Calculated properties

* Ba2SrI6 (P-62m), at 300 K: r²SCAN+rVV10 single-grain lattice thermal conductivity κl (a axis, 100 nm grain) 0.46 W/(m·K), lattice thermal conductivity along the b axis within a single 100 nm grain 0.46 W/(m·K), κL along c in a single 100 nm grain 0.56 W/(m·K)
* Nb2Ni2Sn (Cmmm): r2SCAN Ni quadrupolar coupling constant CQ (absolute value) 13.3 MHz, Ni NQR frequency ν_NQR (highest line) 7.40 MHz, EFG Vzz (Sn) 14.1 ×10²¹ V/m², asymmetry parameter η of the Sn EFG tensor 0.42